Calculated properties

compound; symmetry; case; method; remark; result
monoclinic ordered Hg0.5Cd0.5O; C2/m; Cd monovacancy (VCd), in equilibrium with the phases into which the crystal would decompose; r²SCAN with HSE06 band edges; "further charges may be stable; The perfect crystal gains by a distortion that a defect or a carrier set off in the larger supercell, so it is probably unstable at 0 K, and these numbers are for the undistorted form"; "defect formation energy at the valence band maximum (q = +2) 4.21 eV; defect formation energy at the valence band maximum (q = +1) 5.34 eV; defect formation energy at the valence band maximum (q = 0) 4.83 eV; defect formation energy at the valence band maximum (q = -2) 6.27 eV"
tetragonal Ir9RuW2; P4/mmm; -; r²SCAN; -; calculated Eg^SOC 0.00 eV
monoclinic CsMnSe2O8; C2/m; -; r²SCAN; -; ΔE to next VB (same spin) 1.04 eV
orthorhombic Cu3SrO4; Cmmm; -; r²SCAN; -; net spin moment 0.12 μ_B/atom